Ac<sub>2</sub>SiI<sub>2</sub> [No. 164] by rev-vdW-DF2 → lowest optical phonon at the zone centre (negative if imaginary) 48.99 cm⁻¹